DFT results

Ge3La6Se14 [P3, No. 143]
functional: r2SCAN+rVV10
electron effective mass mn* (density of states): 2.3 m_e
Nc at room temperature: 8.6e+19 cm⁻³
energy distance from the lowest conduction band to the next: 0.15 eV
hole eff. mass: 2.0 m_e
hole density-of-states effective mass: 3.0 m_e
valence band effective density of states Nv at room temperature: 1.3e+20 cm⁻³

HfScSi4 [Amm2, No. 38]
functional: r2SCAN meta-GGA
Sc-site Vzz: -0.50 ×10²¹ V/m²
η of the EFG at Sc: 0.42
Sc NQCC (absolute value): 2.64 MHz
highest zero-field quadrupole resonance frequency of the Sc nuclei: 0.556 MHz
Hf-site Vzz: 2.78 ×10²¹ V/m²
η of the EFG at Hf: 0.12

Fe2V [I4/mmm, No. 139]
functional: r2SCAN meta-GGA
volume: 12.3 Å^3/atom

AlCuHg2Se4 [I-42m, No. 121]
functional: MS0
remark: doubtful: the gap is so narrow that the bands may be crossed or inverted
calculated Eg (direct): 0.101 eV

Np3O12Rb2Sc [C2/m, No. 12]
functional: r2SCAN+U
calculated band-gap energy: 1.51 eV

SnH6C2OSF2 [P-1]
functional: r2SCAN+rVV10
bandgap pressure coefficient αP: -43.2 meV/GPa
calculated slope of Eg versus the natural logarithm of volume: 0.55 eV
calculated hydrostatic deformation potential of the lowest direct gap (dE/d ln V): 1.03 eV
bulk modulus (K): 12.6 GPa

Cu2ZnSiTe2Se2 [Fmm2]
functional: r2SCAN meta-GGA
average Cu Bader charge: 0.31 e
average Zn Bader charge: 0.70 e
average Si Bader charge: 1.38 e
average Te Bader charge: -0.46 e
average Se Bader charge: -0.89 e

MoPtRhTa [Pmmm, No. 47]
functional: r2SCAN meta-GGA
interband imaginary permittivity ε″ at 0.5 eV: 33
interband imaginary permittivity ε″ at 0.75 eV: 28
interband imaginary permittivity ε″ at 1 eV: 33
interband imaginary permittivity ε″ at 1.25 eV: 35
interband imaginary permittivity ε″ at 1.5 eV: 34
interband imaginary permittivity ε″ at 2 eV: 36

double perovskite Ca2FeMoO6
functional: r2SCAN+U
η of the EFG at Mo: 0.59

bixbyite scandia, vacancy-assisted diffusion of substitutional B on Sc sites, 3- charge state
functional: r2SCAN meta-GGA
migration energy (Em) for three-dimensional transport: 2.70 eV
highest transition state energy for dopant hopping: 2.24 eV

K3YAc2S6 [C2/m]
functional: r2SCAN+rVV10
convex hull distance ΔE_hull: 16 meV atom⁻¹
E_coh: 4.95 eV per atom
ρ: 4.07 g/cc
formation energy with SOC: -2.180 eV per atom

ClF5FrPt [Cm, No. 8]
functional: r2SCAN meta-GGA
heat of formation: -1.76 eV per atom